r2SCAN run on niobium manganese silicide NbMnSi in Pnma finished: maximum ρλ over the transport axes = 32.8 ×10⁻¹⁶ Ω m², spin polarization of the current = -30 %
r2SCAN run on Ga3Sn2 in R-3m finished: maximum ρλ over the transport axes = 7.57 ×10⁻¹⁶ Ω m²
r2SCAN run on Zr₅CoPt₂ intermetallic in Pbam finished: maximum ρλ over the transport axes = 30.6 ×10⁻¹⁶ Ω m²
r2SCAN run on Sr₅Mg₄Al intermetallic in P4/mmm finished: maximum ρλ over the transport axes = 22.4 ×10⁻¹⁶ Ω m²
r2SCAN run on Y₆Cu₅Al intermetallic in Cmmm finished: maximum ρλ over the transport axes = 20.6 ×10⁻¹⁶ Ω m²
r2SCAN run on Mg2RuSn in P63/mmc finished: maximum ρλ over the transport axes = 16.6 ×10⁻¹⁶ Ω m²
r2SCAN run on V₂WRu₅ intermetallic in Pbam finished: maximum ρλ over the transport axes = 20.2 ×10⁻¹⁶ Ω m²
r2SCAN run on Ca2PdSi2 in C2/m finished: maximum ρλ over the transport axes = 51.4 ×10⁻¹⁶ Ω m²
r2SCAN run on platinum gallium germanide Pt₆Ga₈Ge in R3̄ finished: maximum ρλ over the transport axes = 42.0 ×10⁻¹⁶ Ω m²
r2SCAN run on uranium nickel phosphide U₃Ni₂P₄ in C2/m finished: maximum ρλ over the transport axes = 30.6 ×10⁻¹⁶ Ω m², spin polarization of the current = 17 %
r2SCAN run on ZrIr₂Zn intermetallic in P4/mmm finished: maximum ρλ over the transport axes = 24.8 ×10⁻¹⁶ Ω m²
r2SCAN run on HfZr₂Rh intermetallic in P4/mmm finished: maximum ρλ over the transport axes = 12.3 ×10⁻¹⁶ Ω m²
r2SCAN run on Ta6W5Ga in Immm finished: maximum ρλ over the transport axes = 13.9 ×10⁻¹⁶ Ω m²
r2SCAN run on Zr₄CO in P2/m finished: maximum ρλ over the transport axes = 24.0 ×10⁻¹⁶ Ω m², spin polarization of the current = 17 %
r2SCAN run on LaNi4Sn6 in Fmm2 finished: maximum ρλ over the transport axes = 23.8 ×10⁻¹⁶ Ω m²
r2SCAN run on Ti₈Pt₃Ag intermetallic in P4/mmm finished: maximum ρλ over the transport axes = 42.8 ×10⁻¹⁶ Ω m²
r2SCAN run on Sr₂Mg₁₆Ag intermetallic in R3m finished: maximum ρλ over the transport axes = 23.6 ×10⁻¹⁶ Ω m²
r2SCAN run on La₂Ag₅Zn₁₂ intermetallic in R3̄m finished: maximum ρλ over the transport axes = 18.2 ×10⁻¹⁶ Ω m²
r2SCAN run on Rh₂NbGa intermetallic in I4/mmm finished: maximum ρλ over the transport axes = 35.5 ×10⁻¹⁶ Ω m²
r2SCAN run on Ti₄C₂SbTe in P6̄m2 finished: maximum ρλ over the transport axes = 26.6 ×10⁻¹⁶ Ω m²
r2SCAN run on lanthanum zinc tin hydride LaZnSnH in P4/nmm finished: maximum ρλ over the transport axes = 121 ×10⁻¹⁶ Ω m²
r²SCAN+rVV10 run on barium aluminum bismuth antimonide Ba₂AlBiSb in Pmmn finished: maximum ρλ over the transport axes = 233 ×10⁻¹⁶ Ω m², spin polarization of the current = -3 %
r2SCAN run on LuAuIn intermetallic in P6̄2m finished: maximum ρλ over the transport axes = 65.3 ×10⁻¹⁶ Ω m²
r2SCAN run on hexagonal Mg₂Ni finished: maximum ρλ over the transport axes = 17.9 ×10⁻¹⁶ Ω m²